## MgTi<sub>2</sub>Ga<sub>2</sub> in P4/mbm
r2SCAN meta-GGA results
E above hull: 57 meV/atom
cohesive energy (E<sub>coh</sub>): 3.72 eV per atom
N(E<sub>F</sub>): 0.34 per eV per atom
unrenormalised electronic heat capacity coefficient: 4.05 mJ/(mol K²)
crystallographic density D<sub>x</sub>: 5.12 g/cm3

## B2 RuGa, element: Ru
r²SCAN, harmonic, at constant volume results
constant-volume heat capacity at 298 K (r2SCAN, harmonic approximation): 47.0 J/(mol K)

## Ru<sub>2</sub>Co<sub>5</sub>(0001) surface in R-3m, 14.2 Å thin film
PBEsol+DMFT results
electronic specific heat coefficient: 83.93 mJ/(mol K²)

## SrCu<sub>4</sub>Al<sub>4</sub> in I4/m
r2SCAN meta-GGA results
E above hull: 100 meV/atom
cohesive energy (E<sub>coh</sub>): 3.77 eV per atom
N(E<sub>F</sub>): 0.18 per eV per atom
unrenormalised electronic heat capacity coefficient: 3.78 mJ/(mol K²)
crystallographic density D<sub>x</sub>: 4.69 g/cm3

## MnReAl<sub>10</sub> in Imm2
PBEsol+DMFT results
electronic specific heat coefficient: 7.28 mJ/(mol K²)

## Sc<sub>3</sub>PtRh<sub>2</sub>Ga<sub>3</sub> in P-62m
PBEsol+DMFT results
electronic specific heat coefficient: 13.761 mJ/(mol K²)

## amorphous Ti69Al25B6
r2SCAN meta-GGA results
remark: a learned potential made the glass; some cells are partly ordered
vibrational contribution to the entropy at 300 K: 3.21 k_B per atom
ZPE: 43.1 meV/atom

## Ag<sub>3</sub>Ni<sub>2</sub>O<sub>4</sub> in P6<sub>3</sub>/mmc
r2SCAN meta-GGA results
E above hull: 24 meV/atom
cohesive energy (E<sub>coh</sub>): 3.95 eV per atom
N(E<sub>F</sub>): 0.43 per eV per atom
unrenormalised electronic heat capacity coefficient: 9.00 mJ/(mol K²)
crystallographic density D<sub>x</sub>: 8.03 g/cm3

## NdEr3S6 in P21/m
r2SCAN meta-GGA results
heat capacity C<sub>v</sub> at 50 K: 66 J/(mol K)
heat capacity C<sub>v</sub> at 100 K: 144 J/(mol K)
heat capacity C<sub>v</sub> at 200 K: 211 J/(mol K)
heat capacity C<sub>v</sub> at 298 K: 231 J/(mol K)
heat capacity C<sub>v</sub> at 600 K: 245 J/(mol K)
heat capacity C<sub>v</sub> at 1000 K: 248 J/(mol K)

## LaRhPtSb<sub>2</sub> in P4/nmm
r2SCAN meta-GGA results
E above hull: 64 meV/atom
cohesive energy (E<sub>coh</sub>): 4.98 eV per atom
N(E<sub>F</sub>): 0.41 per eV per atom
unrenormalised electronic heat capacity coefficient: 4.80 mJ/(mol K²)
crystallographic density D<sub>x</sub>: 10.05 g/cm3
ΔE<sub>f</sub> with SOC: -0.934 eV per atom

## Ti<sub>2</sub>ReIr in Cmcm
r²SCAN+DMFT at 600 K with a fixed double counting results
magnetic-ion character at the poorer band edge in DMFT, set to 0 if gapless or if a wide band determines the gap: 0.00 %
electronic heat capacity coefficient by DMFT: 1.6 mJ/(mol K²)

## CsHgAsS<sub>3</sub> in P2<sub>1</sub>/c
r²SCAN+rVV10 results
heat capacity C<sub>v</sub> at 50 K: 66.6 J/(mol K)
heat capacity C<sub>v</sub> at 100 K: 100.2 J/(mol K)
heat capacity C<sub>v</sub> at 200 K: 129.6 J/(mol K)
heat capacity C<sub>v</sub> at 298 K: 139.8 J/(mol K)
heat capacity C<sub>v</sub> at 600 K: 147.0 J/(mol K)
heat capacity C<sub>v</sub> at 1000 K: 148.8 J/(mol K)